Calculations on Ni4Sr4Sb3AsN2 (P1, No. 1) with DFT (r2SCAN) yield a Sb–neighbour distance averaged over the 3 closest atoms of 2.544 Å.